| Compound | Symmetry | Case | Method | Elastic Debye temperature θD [K] |
|---|---|---|---|---|
| orthorhombic CaGePd₃ | No. 74 | - | DFT-PBEsol | 259.0 |
| orthorhombic Cu₂Ta₅V₅ | No. 47 | superlattice, 1/1 stacking | DFT-PBEsol | 283.5 |
| orthorhombic F₈LaSr₂ | No. 71 | - | DFT-PBEsol | 362.4 |
| Ta2CuCo3Ni2 | Cmmm | - | DFT-r2SCAN | 447.5 |
| WPd2Ag | P4/mmm | - | DFT-PBEsol | 327.2 |
| tetragonal AuPd₂Ta | No. 139 | - | DFT-r2SCAN | 297.4 |
| orthorhombic Sc₃Zr | No. 59 | - | DFT-r2SCAN | 343.0 |
| monoclinic AsGa₃NSb | No. 8 | - | DFT-PBEsol | 326.8 |
| Na2ZnGeSe4 | Pc | - | PET-MAD-S 1.6 (machine-learned potential) | 166.8 |
| monoclinic BiLaNa₂Se₄ | No. 10 | - | DFT-PBEsol | 217.2 |
| monoclinic Ag₂B₂SeTe₃ | No. 5 | - | SevenNet-l3i5 (machine-learned potential) | 182.1 |
| Ta2NbIr | Ama2 | - | DFT-PBEsol | 360.9 |